First-principles data

Ag2GeS3 (space group Cc) by PBEsol => cell volume (Z = 4) 517.7 Å³, volume per atom 21.57 Å³
HfTiGe2Si2 (space group F222) by r²SCAN => conventional cell volume 381.7 Å³, number of formula units Z 4, volume per atom 15.91 Å³
InAgO (space group P-42m) by PBE => volume of the unit cell (Z = 4) 252.6 Å³
Si6O (space group P-31c) by PBEsol => volume of the unit cell 182.6 Å³, number of atoms in the cell 14
Sr3EuMg4Bi8 (space group Amm2) by r²SCAN => volume of the conventional unit cell (32 atoms) 1020 Å³
Sr2CoRuO6 (space group C2/m) by r²SCAN => cell volume V 238.8 Å³, number of formula units Z 2
RbZn4P2Bi (space group R-3m) by r²SCAN => cell volume (hexagonal axes, 24 atoms) 562.9 Å³, volume per atom 23.46 Å³
NaVO2F2 (space group P21) by r2SCAN+rVV10 => unit cell volume (Z = 2) 148.8 Å³
CsRbZnBr4 (space group P21/m) by r2SCAN+rVV10 => volume of the unit cell (14 atoms) 491.1 Å³
Mg2Zn2S3Se (space group P3m1) by PBEsol => unit cell volume (8 atoms) 173.6 Å³, volume per atom 21.69 Å³
Al4P3As (space group P3m1) by r²SCAN => cell volume 168.5 Å³, number of formula units Z 1, volume per atom 21.06 Å³
Na2MgTe2 (space group P-3m1) by r2SCAN+rVV10 => cell volume V 142.1 Å³, number of atoms in the cell 5
SmErCl6 (space group P-6) by r²SCAN => cell volume 193.9 Å³, number of formula units Z 1
Ac3AgSnS7 (space group P63) by HSE06 => unit cell volume (Z = 2) 717.8 Å³, volume per atom 29.91 Å³
rock-salt zirconium carbide (space group Fm-3m) by PBEsol => cell volume (8 atoms) 101.7 Å³
Na2TeO4 (sodium tellurate) (space group I4/mmm) by HSE06 => conventional cell volume 180.2 Å³, number of atoms in the cell 14
Ta3NbN4 (space group C2/c) by r²SCAN => unit-cell volume (32 atoms) 340.8 Å³, volume per atom 10.65 Å³
Hf4TaNb3N4 (space group I4mm) by HSE06 => unit cell volume 337.3 Å³, number of formula units Z 2, volume per atom 14.05 Å³
Fe3Al2B3O12 (space group Ia-3d) by r2SCAN+U => volume of the unit cell (160 atoms) 1294 Å³
ZrNbCu2GeSi (space group I4mm) by r²SCAN => unit cell volume (Z = 2) 181.0 Å³
HfZrO2S2 (space group R3m) by r2SCAN+rVV10 => unit cell volume (hexagonal axes) 299.5 Å³, number of atoms in the cell 18
HfZr2VS8 (space group C222) by PBEsol => unit cell volume 512.8 Å³, number of formula units Z 2, volume per atom 21.37 Å³
AuScSe2 (space group P3m1) by PBE (remark: doubtful: it relaxed to a cell whose proportions differ from the given one's by over 8%) => unit cell volume (Z = 1) 112.0 Å³
Tl2Sb4S (space group P-3m1) by r2SCAN+rVV10 => cell volume 222.0 Å³, number of formula units Z 1